At the r2SCAN level, Co migration by the interstitial mechanism in GaP in F-43m (zinc-blende, charge 0, unpaired electrons: 1) (remark: The search reached its limit of time before it had tried every likely hop, so a lower path is likelier than usual) shows a migration barrier in all three dimensions of 0.33 eV.
At the r2SCAN+rVV10 level, the monoclinic Ta2O5(100)/trigonal Te(10-10) interface shows an interface separation energy of 0.30 J/m^2, a shortest distance across the interface of 2.84 Å and a dipole-induced potential shift at the interface of 0.30 eV.
At the r2SCAN+rVV10 level, the hexagonal GdInO3(10-10)/cubic GaN(100) interface shows an interface separation energy of 3.06 J/m^2, a shortest distance across the interface of 1.80 Å and a dipole-induced potential shift at the interface of -0.255 eV.
At the r2SCAN level, Sc8C3OSe4 in R-3m, rhombohedral shows an elastic stiffness constant C11 of 234 GPa, an elastic stiffness constant C12 of 66.3 GPa, an elastic stiffness constant C13 of 65.3 GPa, an elastic stiffness constant C33 of 237 GPa, an elastic stiffness constant C44 of 90.6 GPa and an elastic stiffness constant C14 of -6.5 GPa.
At the r2SCAN level, Ti4N3 in Cmmm, orthorhombic shows an energy of the highest-frequency phonon mode of 79 meV.
At the r2SCAN level, α-MnGa2S4 shows a Néel temperature T_N of 32 K, a molecular-field ordering temperature of 51 K, a Weiss temperature θ_W of -77 K, an energy width of the spin-wave spectrum of 7.3 meV, a maximum spin wave speed c_max of 2.7 km/s and a lowest magnon propagation speed of 1.6 km/s. In the lab, it shows a Néel temperature of 23.5 K (alpha, monoclinic) and a Curie-Weiss temperature of -50 K (alpha, monoclinic).
At the r2SCAN level, La2CoAu in R-3m shows a per-atom electron population of the occupied Au(5d) states of 9.6 and a barycentre of the filled part of the Au 5d band referenced to the Fermi energy of -4.86 eV.
At the SevenNet-0 (machine-learned potential) level, ordered Ba0.5Ca0.5Eu2 in P4/mmm, tetragonal shows a min. optical phonon freq. at Γ (imag. as negative) of 22.59 cm⁻¹.
According to SevenNet-0 (machine-learned potential), the v_Mn^{0} defect in Cs3MnH5 in I4/mcm, tetragonal (pure-element reservoirs, 36-atom supercell) has an E_f of 1.00 eV.
At the r2SCAN level, Ga(SH)S in Pna2_1, orthorhombic shows an occupied S 3p band centre relative to the VBM of -2.52 eV.
At the r2SCAN level, Ca2Cu3AgAl4 in P-4m2, tetragonal shows an ε_2 at 0.5 eV excluding the intraband (Drude) term of 103, an ε_2 at 0.75 eV excluding the intraband (Drude) term of 44, an ε_2 at 1 eV excluding the intraband (Drude) term of 23, an ε_2 at 1.25 eV excluding the intraband (Drude) term of 17, an ε_2 at 1.5 eV excluding the intraband (Drude) term of 15 and an ε_2 at 2 eV excluding the intraband (Drude) term of 11.
According to r2SCAN, SrAg2AuIn in Imm2, orthorhombic has a cell volume per atom of 23.9 Å3/atom.
At the r2SCAN+D4 level, MgAl2O4 in Cmcm shows a calculated bandgap of 6.26 eV.
According to r2SCAN+rVV10, Sr6Sb3As in P21/c has an energy separation between the two highest valence bands of 0.00 eV.
At the r2SCAN level, Sr2Pd3Al5 in Ibam, orthorhombic shows a shortest Pd–Al bond length of 2.53 Å and a shortest Sr–Al bond length of 3.24 Å.
According to r2SCAN, GdIrCu in Imma, orthorhombic has a magnetic moment of 2.38 μB per atom.
According to r2SCAN with HSE06 band edges, the As_Se defect in CuAl3As2Se2 in P-4m2, tetragonal has a number of unpaired electrons per defect of charge 0 of 1 and a number of unpaired electrons per defect of charge -1 of 0.00.
At the HSE06 level, the (0001) surface of rhombohedral Al4C3 in R-3m (ending in Al over C, from the bulk band edges) shows a surface IP of 4.48 eV.
According to r2SCAN, EuGdRuH6 in F-43m has a magnetic moment of 1.64 μB per atom.
According to r2SCAN, witherite (BaCO3) has an ε_STH − ε_VBM of 1.89 eV, an E_ST(h⁺) of 0.82 eV and an O-site self-trapped hole (STH) level above the valence band edge of 1.89 eV.
At the r2SCAN level, Ba2AuN in R3m, rhombohedral shows a polycrystalline P-wave velocity of 2.910 km/s, a transverse wave speed c_T in a polycrystalline solid of 1.486 km/s and a Debye temperature derived from elastic moduli of 163.1 K.
According to r2SCAN, Hf2C in R-3m, rhombohedral has a calculated band gap including spin-orbit coupling of 0.00 eV.
According to r2SCAN+rVV10, Sr2Bi2S5 in P-3m1, trigonal has a distance to the convex hull of 57 meV per atom, a cohesive energy of 4.02 eV per atom, a calculated density of 5.22 g/cm^3 and a ΔE_f with SOC of -1.243 eV per atom.
At the HSE06 level, a nearest-neighbor Ba_Hf–Sn_Hf pair in monoclinic HfO2 in P2_1/c, monoclinic (remark: some electrons of Ba_Hf–Sn_Hf(-4) may be the host's own; the host may rearrange around Ba_Hf–Sn_Hf(-4)) shows a defect magnetic moment μ in the q = -4 state of 0 μ_B.